Simulation summary

[PET-OMAD-S (machine-learned potential)] orthorhombic Sc2SbSe in Pmmn: ΔHf = -1.3 eV per atom
[r²SCAN+rVV10] tetragonal Sr2La4P3O2 in I4/mmm: interband ε2 at 0.5 eV = 16, interband ε2 at 0.75 eV = 10, interband ε2 at 1 eV = 11, interband ε2 at 1.25 eV = 5.7, interband ε2 at 1.5 eV = 5.9, interband ε2 at 2 eV = 4.9
[r2SCAN] a-HfSiO4, Ge substitutional on Hf, average over sites, Fermi level at the valence band maximum, relative to elemental Ge and hexagonal close-packed Hf (remark: the same calculation in HSE06 failed its lab check; a learned potential made the glass): defect formation energy E_f in the +1 charge state = 6.41 eV, defect formation energy E_f in the 0 charge state = 6.43 eV, defect formation energy E_f in the -1 charge state = 9.59 eV, defect formation energy E_f in the -2 charge state = 12.18 eV
[r²SCAN+rVV10 shifted to the HSE06 gap] orthorhombic ordered FrI0.2Br0.8 in Immm: direct-transition absorption onset at α = 1 × 10⁴ cm⁻¹ = 4.81 eV, calculated absorption onset energy minus bandgap = 0.34 eV, direct-transition absorption onset at α = 10 × 10⁴ cm⁻¹ = 5.63 eV, direct contribution to the absorption coefficient at 589 nm = 0.00 per μm, maximum theoretical PV efficiency for a 0.5-micrometer-thick absorber (direct absorption only) = 0.0 %
[r2SCAN] Ag2RhGa in P4/mmm: modulus of rigidity (G) = 54.3 GPa, modulus of elasticity in tension = 145 GPa, ν = 0.33, ρ = 10.4 g/cm^3, bulk modulus B = 144 GPa, universal anisotropic index = 1.0
[r2SCAN] Ge-III: electron Fröhlich parameter αe = 0.007, polaronic binding energy of a conduction electron = 0.12 meV, electron polaron effective mass = 0.10 m0, αh = 0.012, hole-polaron binding energy Eb = 0.22 meV, m_pol (holes) = 0.22 m0
[r²SCAN+rVV10] monoclinic HfI4 in C2/c: Vzz at the Hf nucleus = -6.26 ×10²¹ V/m², EFG asymmetry parameter η at the Hf site = 0.55, abs(CQ) for Hf = 510 MHz, highest Hf NQR frequency = 106 MHz
[r²SCAN+rVV10 with HSE06 band edges] hexagonal La3CuGeSe7 in P63, F substitutional on Se, 6c (0.1, 0.58, 0.26): ZPL energy for hole capture by the 0 charge state = 1.41 eV, classical hole capture barrier from the configuration coordinate diagram (initial charge 0) = 0.00 eV
[r2SCAN] χ-Fe5C2 (remark: elastically unstable): ρ = 7.66 g/cm^3
[HSE06] monoclinic SrPt4P6 in C2/c: calculated energy band gap = 0.8 eV
[r²SCAN+rVV10] tetragonal LaIrC2 in P41: ΔHf = -0.4 eV per atom
[r2SCAN] monoclinic ordered MgLaAuSi1.5Ge0.5 in C2: lowest q = 0 optical phonon frequency ν_opt (minus sign if imaginary) = 62.45 cm^-1